| crystal | space group | method | result |
|---|---|---|---|
| NdRu4Sb12 | Im-3, No. 204 | DFT (r2SCAN) | bulk modulus B_0 104 GPa |
| RhAuZn2 | P4/mmm | DFT (r2SCAN) | imaginary dielectric function ε_2 (interband only) at 0.5 eV 34; imaginary dielectric function ε_2 (interband only) at 0.75 eV 42; imaginary dielectric function ε_2 (interband only) at 1 eV 31; imaginary dielectric function ε_2 (interband only) at 1.25 eV 25; imaginary dielectric function ε_2 (interband only) at 1.5 eV 22; imaginary dielectric function ε_2 (interband only) at 2 eV 16 |